crystal	symmetry	method	remark	result
AlNi2Ti	I4/mmm, #139	DFT-r2SCAN	-	volume of the conventional unit cell 99.94 Å³; number of formula units Z 2
Pd2Ga2Cd	P-3m1	MACE-MPA-0 (machine-learned potential)	-	cell volume V 91.59 Å³; number of formula units Z 1
Au3CuHf4	Pmm2, #25	DFT-PBEsol	-	volume of the conventional unit cell 144.8 Å³; number of atoms in the cell 8
Ba2SO	P4/mmm, #123	MACE-MPA-0 (machine-learned potential)	-	volume of the conventional unit cell (Z = 1) 113.3 Å³; volume per atom 28.32 Å³
Pt3K2O4	R-3m, #166	DFT-r2SCAN	-	volume of the conventional unit cell (hexagonal axes, 27 atoms) 503.3 Å³
ReO2	Pbcn, #60	DFT-PBEsol	-	unit cell volume 123.5 Å³; number of formula units Z 4; volume per atom 10.29 Å³
BaCo2(PO4)2·H2O	C2, #5	DFT-r2SCAN	-	volume of the conventional unit cell (32 atoms) 374.1 Å³
Sn6AgNi	R-3, #148	PET-OMat-S (machine-learned potential)	-	unit cell volume (hexagonal axes) 593.7 Å³; number of formula units Z 3
YKRb2F6	Fm-3m, #225	DFT-r2SCAN	-	volume of the unit cell (40 atoms) 809.6 Å³
YCeAg2Se4	C2/m, #12	PET-OMat-S (machine-learned potential)	-	cell volume (16 atoms) 400.8 Å³; volume per atom 25.05 Å³
Zn3LaSi	P4mm, #99	vdW-DF3-opt1	-	volume of the conventional unit cell 91.74 Å³; number of atoms in the cell 5
HfMgCu2Se4	P-3m1, #164	DFT-PBE	-	unit-cell volume 198.4 Å³; number of atoms in the cell 8
ZrTi5BSb2	Amm2	PET-OMat-S (machine-learned potential)	-	cell volume V 315.4 Å³; number of formula units Z 2
Co5RuNi6Cu3	P31m	PET-OMat-S (machine-learned potential)	-	cell volume V (Z = 1) 167.4 Å³; volume per atom 11.16 Å³
LiFe6Ge6	P6/mmm	DFT-PBE	-	volume of the conventional unit cell 174.7 Å³; number of atoms in the cell 13
MgPt2Ga	Fmmm	r2SCAN+rVV10	-	volume of the conventional unit cell (Z = 4) 236.9 Å³; volume per atom 14.81 Å³
Zn3Pb3SSe5	P3m1, #156	RPBE	-	conventional cell volume (Z = 1) 375.1 Å³; volume per atom 31.26 Å³
Sn3Si5	P-4m2	GFN1-xTB (tight binding)	-	cell volume 205.4 Å³; number of atoms in the cell 8
TaSe2	R-3m, #166	DFT (LDA)	-	conventional cell volume (hexagonal axes, 9 atoms) 189.8 Å³
CaCu5-type LaNi5	P6/mmm	DFT (LDA)	doubtful	unit cell volume 79.22 Å³; number of atoms in the cell 6
Sn2AuLi2	I4_1/amd, #141	DFT-r2SCAN	-	unit cell volume 414.8 Å³; number of formula units Z 4
Zn2BePbTe4	P3m1, #156	DFT (LDA)	-	unit-cell volume 228.6 Å³; number of formula units Z 1
Ta2CaSrO6	I-42m, #121	DFT-PBE	-	volume of the unit cell 261.1 Å³; number of formula units Z 2; volume per atom 13.05 Å³
MgS2	Pa-3, #205	SevenNet-0 (machine-learned potential)	-	cell volume V (Z = 4) 235.8 Å³
ZrGe2SiO8	P3, #143	DFT-PBE	-	unit cell volume 239.9 Å³; number of atoms in the cell 12
In4N3P	Cm, #8	GFN1-xTB (tight binding)	-	cell volume V 313.1 Å³; number of atoms in the cell 16
Bi3AuCo	P2_1/m, #11	HISS	-	unit cell volume (Z = 2) 242.2 Å³
Al4PAs3	P3m1, #156	GFN1-xTB (tight binding)	-	unit cell volume 172.3 Å³; number of formula units Z 1
Ir5Nb4Sb5	I-4, #82	DFT-r2SCAN	-	cell volume 590.0 Å³; number of formula units Z 2
fluorite-type PtGa2	Fm-3m	DFT-PBEsol	-	volume of the conventional unit cell (12 atoms) 208.3 Å³; volume per atom 17.36 Å³
In2Zn3N4	R-3m, #166	DFT-r2SCAN	-	unit-cell volume (hexagonal axes, 27 atoms) 384.5 Å³; volume per atom 14.24 Å³
BaHfPb2O6	P4mm	DFT-HSE06	-	conventional cell volume 149.3 Å³; number of atoms in the cell 10